Simulation summary

Task: estimate the r2SCAN+rVV10 result for a-Ge–As–Te (30 at.% Ge, 6 at.% As and 64 at.% Te) (remark: a learned potential made the glass; its conductivities tend to be high).
Answer: Cahill–Pohl κ_min at 300 K 0.25 W/m·K, Cahill-Pohl lower limit to the thermal conductivity at high T 0.25 W/m·K, longitudinal elastic wave speed 2.25 km/s and transverse acoustic velocity 1.22 km/s

Q: What does r2SCAN+rVV10 give for amorphous As38Sb23Te39 (remark: a learned potential made the glass; its conductivities tend to be high)?
A: The Cahill–Pohl κ_min at 300 K is 0.27 W/m·K, the Cahill-Pohl lower limit to the thermal conductivity at high T is 0.27 W/m·K, the longitudinal elastic wave speed is 2.33 km/s and the transverse acoustic velocity is 1.26 km/s.

Task: estimate the r2SCAN+rVV10 result for a-Ge–Te–S (46 at.% Ge, 5 at.% Te and 49 at.% S) (remark: a learned potential made the glass; its conductivities tend to be high).
Answer: Cahill–Pohl κ_min at 300 K 0.43 W/m·K, Cahill-Pohl lower limit to the thermal conductivity at high T 0.44 W/m·K, longitudinal elastic wave speed 3.18 km/s and transverse acoustic velocity 1.80 km/s

Q: What does r2SCAN+rVV10 give for a-SiN (atomic ratio Si:N = 45:55, ρ = 3.016 g/cm³) (remark: a learned potential made the glass)?
A: The Cahill–Pohl κ_min at 300 K is 1.6 W/m·K, the Cahill-Pohl lower limit to the thermal conductivity at high T is 2.4 W/m·K, the longitudinal elastic wave speed is 10.1 km/s and the transverse acoustic velocity is 5.90 km/s.

Task: estimate the r2SCAN+rVV10 result for a-Si:H (26 at.% H, ρ = 2.272 g/cm³) (remark: a learned potential made the glass).
Answer: Cahill–Pohl κ_min at 300 K 1.1 W/m·K, Cahill-Pohl lower limit to the thermal conductivity at high T 1.4 W/m·K, longitudinal elastic wave speed 7.32 km/s and transverse acoustic velocity 4.09 km/s

Task: estimate the r2SCAN+rVV10 result for amorphous Ag10Se90 (remark: a learned potential made the glass; its conductivities tend to be high).
Answer: Cahill–Pohl κ_min at 300 K 0.27 W/m·K, Cahill-Pohl lower limit to the thermal conductivity at high T 0.28 W/m·K, longitudinal elastic wave speed 2.24 km/s and transverse acoustic velocity 1.16 km/s

Q: What does r2SCAN+rVV10 give for a-SbTeSe (atomic ratio Sb:Te:Se = 20:20:60) (remark: a learned potential made the glass; its conductivities tend to be high)?
A: The Cahill–Pohl κ_min at 300 K is 0.26 W/m·K, the Cahill-Pohl lower limit to the thermal conductivity at high T is 0.26 W/m·K, the longitudinal elastic wave speed is 2.22 km/s and the transverse acoustic velocity is 1.19 km/s.

Q: What does r2SCAN+rVV10 give for a-Si–C–O (68 at.% Si, 22 at.% C and 10 at.% O, ρ = 2.239 g/cm³) (remark: a learned potential made the glass)?
A: The Cahill–Pohl κ_min at 300 K is 1.2 W/m·K, the Cahill-Pohl lower limit to the thermal conductivity at high T is 1.4 W/m·K, the longitudinal elastic wave speed is 7.63 km/s and the transverse acoustic velocity is 4.83 km/s.

Q: What does r2SCAN+rVV10 give for amorphous silicon aluminum boron barium oxide (Al/(Si+Al+B+Ba) = 0.3, B/(Si+Al+B+Ba) = 0.1, Ba/(Si+Al+B+Ba) = 0.08) (remark: a learned potential made the glass)?
A: The Cahill–Pohl κ_min at 300 K is 1.0 W/m·K, the Cahill-Pohl lower limit to the thermal conductivity at high T is 1.2 W/m·K, the longitudinal elastic wave speed is 5.67 km/s and the transverse acoustic velocity is 3.19 km/s.

Q: What does r2SCAN+rVV10 give for amorphous tantalum aluminum germanium oxide (Al/(Ta+Al+Ge) = 0.26, Ge/(Ta+Al+Ge) = 0.23) (remark: a learned potential made the glass)?
A: The Cahill–Pohl κ_min at 300 K is 0.82 W/m·K, the Cahill-Pohl lower limit to the thermal conductivity at high T is 0.89 W/m·K, the longitudinal elastic wave speed is 4.27 km/s and the transverse acoustic velocity is 2.41 km/s.

Q: What does r2SCAN+rVV10 give for amorphous aluminum hafnium oxide (Hf/(Al+Hf) = 0.45) (remark: a learned potential made the glass)?
A: The Cahill–Pohl κ_min at 300 K is 1.1 W/m·K, the Cahill-Pohl lower limit to the thermal conductivity at high T is 1.3 W/m·K, the longitudinal elastic wave speed is 5.66 km/s and the transverse acoustic velocity is 3.05 km/s.

Q: What does r2SCAN+rVV10 give for a-SiCN (atomic ratio Si:C:N = 23:49:28, ρ = 2.348 g/cm³) (remark: a learned potential made the glass; the alloy has partly unmixed)?
A: The Cahill–Pohl κ_min at 300 K is 1.5 W/m·K, the Cahill-Pohl lower limit to the thermal conductivity at high T is 2.3 W/m·K, the longitudinal elastic wave speed is 9.62 km/s and the transverse acoustic velocity is 5.73 km/s.

Task: estimate the r2SCAN+rVV10 result for amorphous zinc aluminum oxide (Al/(Zn+Al) = 0.33) (remark: a learned potential made the glass).
Answer: Cahill–Pohl κ_min at 300 K 1.0 W/m·K, Cahill-Pohl lower limit to the thermal conductivity at high T 1.2 W/m·K, longitudinal elastic wave speed 5.54 km/s and transverse acoustic velocity 2.81 km/s

Q: What does r2SCAN+rVV10 give for amorphous zirconium yttrium oxide (Y/(Zr+Y) = 0.36) (remark: a learned potential made the glass)?
A: The Cahill–Pohl κ_min at 300 K is 1.0 W/m·K, the Cahill-Pohl lower limit to the thermal conductivity at high T is 1.2 W/m·K, the longitudinal elastic wave speed is 5.88 km/s and the transverse acoustic velocity is 3.03 km/s.

Task: estimate the r2SCAN+rVV10 result for a-HfAlSiON (28 at.% Hf, 10 at.% Al, 2 at.% Si, 30 at.% O and 30 at.% N) (remark: a learned potential made the glass).
Answer: Cahill–Pohl κ_min at 300 K 0.98 W/m·K, Cahill-Pohl lower limit to the thermal conductivity at high T 1.1 W/m·K, longitudinal elastic wave speed 5.16 km/s and transverse acoustic velocity 2.74 km/s

Task: estimate the r2SCAN+rVV10 result for a-TeO2-B2O3 (30 mol% B2O3, balance TeO2) (remark: a learned potential made the glass).
Answer: Cahill–Pohl κ_min at 300 K 0.71 W/m·K, Cahill-Pohl lower limit to the thermal conductivity at high T 0.75 W/m·K, longitudinal elastic wave speed 3.59 km/s and transverse acoustic velocity 2.05 km/s